Computed values

| Compound | Space group | Functional | Result |
|---|---|---|---|
| Ag6InF12 | R-3 | DFT-r2SCAN | mean Bader charge (Ag) 1.06 e; mean Bader charge (In) 2.19 e; mean Bader charge (F) -0.71 e |
| antimony(III) oxyfluoride (SbOF) | Pbca | r²SCAN+rVV10 | mean Bader charge (Sb) 2.08 e; mean Bader charge (O) -1.29 e; mean Bader charge (F) -0.79 e |
| SnSbSe4 | C2/m | r²SCAN+rVV10 | mean Bader charge (Sn) 1.34 e; mean Bader charge (Sb) 1.11 e; mean Bader charge (Se) -0.61 e |
| C11H14BrKN4O2Pt | C2/m | r²SCAN+rVV10 | mean Bader charge (K) 0.85 e; mean Bader charge (Pt) 0.65 e; mean Bader charge (C) 0.54 e; mean Bader charge (O) -1.16 e; mean Bader charge (N) -1.33 e; mean Bader charge (H) 0.07 e |
| Y5IrAu4 | P4/mmm | DFT-r2SCAN | mean Bader charge (Y) 1.73 e; mean Bader charge (Ir) -1.94 e; mean Bader charge (Au) -1.67 e |
| Sr2Cu9Al | Cmmm | DFT-r2SCAN | mean Bader charge (Sr) 1.33 e; mean Bader charge (Cu) -0.41 e; mean Bader charge (Al) 1.07 e |
| PuIr2 | Fd-3m | DFT-r2SCAN | mean Bader charge (Pu) 1.41 e; mean Bader charge (Ir) -0.70 e |
| Ag4InGa | C2/m | DFT-r2SCAN | mean Bader charge (Ag) -0.13 e; mean Bader charge (In) 0.36 e; mean Bader charge (Ga) 0.16 e |
| Ba2ZnGa | P21/m | DFT-r2SCAN | mean Bader charge (Ba) 1.01 e; mean Bader charge (Zn) -0.85 e; mean Bader charge (Ga) -1.16 e |
| Sr3Au4Si2 | C2/m | DFT-r2SCAN | mean Bader charge (Sr) 1.46 e; mean Bader charge (Au) -1.10 e; mean Bader charge (Si) 0.01 e |
| PbCrPuO6 | P-31c | r²SCAN+U | mean Bader charge (Pb) 1.57 e; mean Bader charge (Cr) 1.90 e; mean Bader charge (Pu) 2.71 e; mean Bader charge (O) -1.03 e |
| KCoBr4 | Fddd | r²SCAN+U+rVV10 | mean Bader charge (K) 0.86 e; mean Bader charge (Co) 1.19 e; mean Bader charge (Br) -0.51 e |
| La3ZnO | Imma | r²SCAN+rVV10 | mean Bader charge (La) 1.03 e; mean Bader charge (Zn) -1.61 e; mean Bader charge (O) -1.47 e |
| Mg5Zn6Al | Immm | DFT-r2SCAN | mean Bader charge (Mg) 1.55 e; mean Bader charge (Zn) -1.39 e; mean Bader charge (Al) 0.63 e |
| PbAl2Si2O8 feldspar | - | DFT-r2SCAN | mean Bader charge (Pb) 1.53 e; mean Bader charge (Al) 2.58 e; mean Bader charge (Si) 3.33 e; mean Bader charge (O) -1.67 e |
| Co3Mn3Ti2O16 | Cm | r²SCAN+U | mean Bader charge (Co) 1.68 e; mean Bader charge (Mn) 2.00 e; mean Bader charge (Ti) 2.40 e; mean Bader charge (O) -0.99 e |